Crystal	Symmetry	Functional	Result
Li$_8$N$_2$Te	I4$_1$md	r2SCAN	electron Frohlich coupling 1.72; electron polaron binding 84 meV; electron polaron mass 0.86 m_e; hole Frohlich coupling 3.13; hole polaron binding 153 meV
CuCd$_2$GaSe$_4$	I$\bar{4}$2m	r²SCAN+rVV10 and r²SCAN	electron Frohlich coupling 0.218; electron polaron binding 5.5 meV; electron polaron mass 0.079 m_e; hole Frohlich coupling 0.802; hole polaron binding 20 meV; mean longitudinal polar phonon 25 meV
SbF$_5$	C2/c	r²SCAN+rVV10 and r²SCAN	electron Frohlich coupling 4.09; electron polaron binding 192 meV; electron polaron mass 2.2 m_e; hole Frohlich coupling 16.6; mean longitudinal polar phonon 44 meV
Pb$_3$V$_2$O$_8$	P2$_1$/c	r2SCAN	electron Frohlich coupling 6.18; mean longitudinal polar phonon 34 meV
β-VO(PO$_4$)	Pnma	r2SCAN	electron Frohlich coupling 4.55; hole Frohlich coupling 3.33; hole polaron binding 320 meV; mean longitudinal polar phonon 92 meV
Na$_5$Hf$_2$F$_{13}$	C2/m	r2SCAN	electron Frohlich coupling 4.89; electron polaron binding 239 meV; electron polaron mass 2.4 m_e; mean longitudinal polar phonon 45 meV
La$_3$AgO$_6$	P2/m	r2SCAN	electron Frohlich coupling 3.41; electron polaron binding 186 meV; electron polaron mass 4.2 m_e; hole Frohlich coupling 3.73; hole polaron binding 205 meV; hole polaron mass 5.8 m_e
Y(SeO$_4$)F	C2/m	r2SCAN	electron Frohlich coupling 3.55; electron polaron binding 208 meV; electron polaron mass 2.2 m_e; hole Frohlich coupling 11.4; mean longitudinal polar phonon 56 meV
NaAsS$_2$	P2$_1$/c	r2SCAN	electron Frohlich coupling 1.30; electron polaron binding 43 meV; electron polaron mass 0.85 m_e; mean longitudinal polar phonon 32 meV
NaBS$_2$	R$\bar{3}$c	r2SCAN	electron Frohlich coupling 5.53; hole Frohlich coupling 3.58; hole polaron binding 92 meV; hole polaron mass 2.0 m_e; mean longitudinal polar phonon 25 meV
BaSrZn$_2$O$_2$Te$_2$	P3m1	r2SCAN	electron Frohlich coupling 0.940; electron polaron binding 30 meV; electron polaron mass 0.25 m_e; hole Frohlich coupling 1.69; hole polaron binding 55 meV; hole polaron mass 1.1 m_e
CaSiO$_3$	P2$_1$/m	r2SCAN	electron Frohlich coupling 2.50; electron polaron binding 168 meV; electron polaron mass 0.82 m_e; hole Frohlich coupling 8.74; mean longitudinal polar phonon 65 meV